Calculated properties

compound, symmetry, theory, result
rhombohedral Al4C3, -, r2SCAN, "unit cell volume (hexagonal axes, Z = 3) 240.0 Å³"
ordered Hf0.25Zr0.25Ti0.5S2, P3m1, optB88-vdW, unit cell volume 251.9 Å³; number of atoms in the cell 12
SrCaF2Br2, P-1, r2SCAN, cell volume 311.2 Å³; number of formula units Z 2
Re2RuB, Cmcm, r2SCAN, cell volume V 193.8 Å³; number of formula units Z 4
CuZr15O32, P1, r2SCAN, unit cell volume (Z = 1) 539.0 Å³; volume per atom 11.23 Å³
LiMg2Sn, Cm, MACE-MPA-0 (machine-learned potential), cell volume (Z = 2) 176.9 Å³
(C4H4N2)(C6H2O4Cl2), P-1, r2SCAN+rVV10, unit cell volume (24 atoms) 270.7 Å³
HfS2I2, P-1, r2SCAN+D3(BJ), conventional cell volume 304.8 Å³; number of atoms in the cell 10
Cu2Au9Be, Cmcm, r2SCAN, unit cell volume 762.7 Å³; number of formula units Z 4; volume per atom 15.89 Å³
CdSnZn2Te4, I-4, PBEsol, conventional cell volume 530.0 Å³; number of atoms in the cell 16
Ca3LaSe4, Cmmm, r2SCAN, conventional cell volume 428.1 Å³; number of atoms in the cell 16; volume per atom 26.76 Å³
Ga8P2As4BiSb, I-42m, PET-MAD-S 1.6 (machine-learned potential), unit cell volume (Z = 2) 763.6 Å³
ZnTeO3, Pbca, r2SCAN, unit cell volume (40 atoms) 576.0 Å³; volume per atom 14.40 Å³
L21 MnNi2Si, -, SevenNet-l3i5 (machine-learned potential), unit cell volume 183.6 Å³; number of atoms in the cell 16
Zr4GaC2, Cmcm, r2SCAN, unit cell volume 461.7 Å³; number of formula units Z 4
Zn4TeO7, F-43m, SevenNet-l3i5 (machine-learned potential), unit cell volume (48 atoms) 661.4 Å³
TiZr2Al, R-3m, SevenNet-0 (machine-learned potential), "volume of the unit cell (hexagonal axes, 12 atoms) 240.9 Å³; volume per atom 20.07 Å³"
BaAl2TiO6, R32, PBEsol, unit cell volume (hexagonal axes) 322.6 Å³; number of atoms in the cell 30
SnVO4, Cmmm, r2SCAN+U, unit cell volume 131.3 Å³; number of atoms in the cell 12; volume per atom 10.94 Å³
ordered HgSe0.125Te0.875, P-4m2, PET-OMat-S (machine-learned potential), conventional cell volume (16 atoms) 579.4 Å³
Ta3In, Pm-3n, HSE06, cell volume V (Z = 2) 148.8 Å³
LaNiSnGe, Cmcm, r2SCAN, unit cell volume 344.6 Å³; number of formula units Z 4
ScNbB3, Cmcm, PET-MAD-S 1.6 (machine-learned potential), volume of the conventional unit cell 211.8 Å³; number of atoms in the cell 20; volume per atom 10.59 Å³
InGaSe2, R3m, PBE+D3(BJ), "cell volume (hexagonal axes, 12 atoms) 320.5 Å³"
Cs2KScI6, Fm-3m, CHGNet 0.3.0 (machine-learned potential), cell volume V (40 atoms) 1994 Å³
La3MgGa3Si2O14, P321, PBEsol, volume of the conventional unit cell 292.8 Å³; number of formula units Z 1
ordered Mg0.4Zn0.6O, Imm2, optB88-vdW, cell volume (20 atoms) 244.8 Å³; volume per atom 12.24 Å³
ordered LiSr0.5Ca0.5Bi, P-3m1, r2SCAN, cell volume (6 atoms) 166.1 Å³
Cu4Sn2S2TeSe3, P1, PBEsol, volume of the unit cell 269.6 Å³; number of formula units Z 1
Sc2PbC, P63/mmc, r2SCAN, volume of the unit cell 150.6 Å³; number of formula units Z 2
W2CoB2, Immm, r2SCAN+rVV10, conventional cell volume 101.0 Å³; number of formula units Z 2
rock-salt GaP, Fm-3m, PBEsol+D3, unit-cell volume 131.5 Å³; number of atoms in the cell 8